| Crystal | Symmetry | Functional | Theoretical VBM–CBM gap [eV] |
|---|---|---|---|
| orthorhombic ScLiAlSn | Pmmm, #47 | HSE12s | 0.00 |